First-principles data

According to r²SCAN with HSE06 band edges, a S-site vacancy (V_S) in CuInSiS4 (space group I-4) has an emission width at 300 K (hole capture at charge -1) of 0.38 eV.
According to r²SCAN+U, Li2NiCl4 (space group Cmmm) has a mean spins with what they induce (Ni) of 2 μB.
According to DFT (r2SCAN), Y3Ga5O12 (space group Ia-3d) has a rms displacement along one axis at 0 K (Y) of 0.035 Å, a rms displacement along one axis at 0 K (Ga) of 0.035 Å and a rms displacement along one axis at 0 K (O) of 0.052 Å.
At the DFT (r2SCAN) level, K2Pa2O5F2 (space group I4/mmm) shows an energy above hull of 54 meV/atom, a cohesive energy of 6.25 eV/atom, a density of 5.30 g/cm³ and a formation energy with spin-orbit coupling of -3.507 eV/atom.
At the SOGGA level, Pd2Ag3 (space group C2/m) shows a volume of 15.5 Å³ per atom.
According to r²SCAN+rVV10, Ga12Ge24Se64 glass (at.%) (remark: a learned potential made the glass) has a mean Born charge (Ga) of 2.38 e, a mean Born charge (Ge) of 2.40 e and a mean Born charge (Se) of -1.35 e.
According to DFT (r2SCAN), D019 Zr3Al has a states at the Fermi level of 0.60 per eV per atom.
At the Boltzmann equation in PET-MAD, on a structure that the potential relaxed and DFT didn't level, Sr2Ge3O8 (space group P63mc) (temperature: 300) shows a mean lattice thermal conductivity at 300 K by the Boltzmann equation in a learned potential of 2.97 W/(m K), a lattice thermal conductivity in its best direction at 300 K by the Boltzmann equation in a learned potential of 3.17 W/(m K), a lattice thermal conductivity in its worst direction at 300 K by the Boltzmann equation in a learned potential of 2.57 W/(m K), a ratio of the best direction's lattice thermal conductivity to the worst's at 300 K by the Boltzmann equation in a learned potential of 1.23, a mean lattice thermal conductivity with one isotope of each element at 300 K by the Boltzmann equation in a learned potential of 2.99 W/(m K) and a mean width of the phonons, as a share of their frequency, at 300 K by the Boltzmann equation in a learned potential of 3.25 %.
According to r²SCAN with HSE06 band edges, a N-for-O substitution (N_O) in K2NiF4-type Sr2SnO4 (space group I4/mmm) (4c position, (x, y, z) = (0, 0.5, 0), growth chemical potentials minimizing the defect's E_form) (remark: further charges may be stable) has a formation energy with Fermi level at valence band top (charge +3) of -0.93 eV, a formation energy with Fermi level at valence band top (charge +2) of -0.12 eV, a formation energy with Fermi level at valence band top (charge +1) of 1.39 eV, a formation energy with Fermi level at valence band top (charge 0) of 2.86 eV and a formation energy with Fermi level at valence band top (charge -1) of 4.95 eV.
At the hybrid DFT (HSE06) level, a vanadium-for-Mg substitution in Mg6Se5S (space group C2/m) (4i position, fractional coordinates 0.26, 0, 0.75) shows a transition level above valence band (+1/0) of 0.84 eV and a transition level below conduction band (+1/0) of 1.94 eV.
At the DFT (r2SCAN) level, CoGa2 (space group I4/mmm) shows a unscreened plasma energy of free electrons of 3.00 eV, a lowest plasmon of 15.33 eV, a plasmonic quality −ε1/ε2 at 633 nm of 0.05, a sunlight absorbed by an opaque piece of 42 %, a daylight through a 10 nm film of 30 % and a mean interband ε2 from 800 to 2500 nm of 46.
At the r²SCAN with spin–orbit coupling level, InSbSe (space group Cm) shows a valence spin splitting of 50 meV, a conduction spin splitting of 18 meV and a conduction spin splitting coefficient α of 0.47 eV Å.
At the DFT (r2SCAN) level, Cs8AlO4 (space group Ibam) shows a largest atomic moment of 0.02 μB, a magnetisation of 0.01 T and a size of the spin polarisation at Fermi level of 22 %.
At the DFT (LDA) level, hexachlorobenzene (C6Cl6) shows a computed band gap of 3.33 eV.
At the SCAN+rVV10 level, a Ge-for-As substitution (Ge_As) (site 1 of 4) in ordered In0.875Ga0.125As0.5Sb0.5 (space group Pm) (1 in every 8 substituted) (remark: doubtful: it includes the strain energy of another functional's geometry) shows a substitution energy of 0.74 eV.
According to DFT (r2SCAN), LiH3As2O7 (space group C2/m) has a mean Bader charge (Li) of 0.92 e, a mean Bader charge (H) of 0.65 e, a mean Bader charge (As) of 2.88 e and a mean Bader charge (O) of -1.23 e.
At the OFR2 level, RbScSeS (space group Pm) ((3,3) superlattice) shows a computed band gap of 1.75 eV.
According to DFT (r2SCAN), Li2Pb(OH)6 (space group P21/c) has a computed least direct gap of 3.16 eV and a computed band gap with spin-orbit coupling of 3.16 eV.
At the r²SCAN with HSE06's shift level, Ge32As38Te30 glass (at.%) (remark: a learned potential made the glass; this method failed a lab check: Tauc gap, between like materials) shows a computed Tauc gap of 0.590 eV.
According to optB88-vdW, GaBr3 (space group P21/c) has a computed least direct gap of 2.81 eV.
According to r²SCAN+U, NaMnF4 (space group P21/c) has a Curie temperature of 21 K, a mean field temperature of 40 K, a Curie Weiss temperature of 40 K, a magnon bandwidth of 10 meV, a spin wave stiffness of 6.6 meV Å² and an exchange stiffness of 0.14 pJ/m. As measured, it has a Curie-Weiss temperature of -19 K (powder, magnetic susceptibility).
At the GAM level, CoPt3 (space group Pm-3m) shows a lowest optical phonon at the zone centre (negative if imaginary) of 124.4 cm⁻¹.
At the r²SCAN+rVV10 level, Li3VSe4 (space group P-43m) shows a volume of 28.2 Å³ per atom.
According to DFT (r2SCAN), Li3AgBr3I (space group Cm) has a formation energy of -1.43 eV per atom.